Formula; Space group; System; experiment; Functional; Remark; Calculated band gap [eV]
triclinic Ge2Na4Se5; P-1; -; -; hybrid DFT (HSE06); -; 2.7
monoclinic CrLi2MnO8P2; P21/m; -; -; r2SCAN+U; -; 1.8
chalcopyrite AgFeSe2; I-42d; -; band gap 0.23 eV (chalcopyrite); r2SCAN+D3; -; 0.7
monoclinic Cu2HfO4Sr; P2/c; -; -; hybrid DFT (HSE06); -; 3.6
rhombohedral La2MgO6Ru; R-3; -; -; hybrid DFT (HSE06); -; 1.9
triclinic Cl3Re6Se8Tl; P-1; -; -; hybrid DFT (HSE06); -; 2.2
monoclinic Li4N6Si2Sr3; C2/m; -; -; hybrid DFT (HSE06); -; 3.2
Ga4NP3; P3m1; (11-20) surface, 7.4 Å film; -; DFT-PBEsol; -; 1.4
Ag2HgSnTe3S; Cm; -; -; r2SCAN+rVV10; -; 0.2
monoclinic B2O9S2; C2; +0.5% (001) biaxial strain; -; r2SCANh; -; 8.9
TlAgNpS3; Cmcm; -; -; hybrid DFT (HSE06); -; 1.8
tetragonal GeHg2Se4; I-4; -; band gap 1.17 eV (low-temperature tetragonal); hybrid DFT (HSE06); -; 1.2
hexagonal Fe5Sc; P6/mmm; [1-100]–[11-20] shear strain: +1.5%; -; DFT (r2SCAN); -; 0.0
orthorhombic O6RaTe2; Cmcm; -; -; DFT (r2SCAN); -; 2.5
TaAu; Pmma; -; -; DFT (LDA); -; 0.0
tetragonal ordered TiSi0.5Sn0.5; I-4m2; -; -; optPBE-vdW; -; 0.0
Ni6Zn2Ge; -; (10-10) film, about 12 Å thick (on the ordered crystal's own axes), with Pd for the outermost Ni; -; DFT (r2SCAN); -; 0.0
double perovskite NdO6RuSr2; -; -; -; hybrid DFT (HSE06); 4f levels left out; 2.5
monoclinic CoO6Pr2Ti; P21/c; -; -; hybrid DFT (HSE06); 4f levels left out; 3.8
tetragonal Ag2SiTe4Zn; I-4; with the lattice vectors of Ag2ZnTiTe4; -; DFT (r2SCAN); -; 1.0
(010) orthorhombic Cd2MgSe3 surface; Imm2; t_film = 19.2 Å; -; DFT-PBEsol; -; 1.4
antifluorite dirubidium sulfide; Fm-3m; -; -; hybrid DFT (HSE06); -; 3.0
KInF3; P21/c; -; -; hybrid DFT (HSE06); -; 4.2
orthorhombic AgLi4O3; Pmmm; -; -; hybrid DFT (HSE06); -; 2.1
Pt5Cu3; P4/mmm; -; -; r2SCAN+SOC; -; 0.0
Ca2ZrO4; Pbam; -; -; GW (G0W0@r2SCAN); -; 6.2
orthorhombic MgO3V; Cmcm; -; -; hybrid DFT (HSE06); -; 3.9
rhombohedral AcBrFI; R3m; -; -; hybrid DFT (HSE06); -; 4.5
trigonal CGeSi; P-3m1; -; -; hybrid DFT (HSE06); -; 0.0
Rb2I2BrCl; Cm; +1.12% shear strain between [001] and [010]; -; B1WC; -; 3.0
Rb2MnTe2; Ibam; -; -; hybrid DFT (HSE06); -; 3.1
monoclinic HgLiTe2Tl; C2/m; -; -; hybrid DFT (HSE06); -; 1.4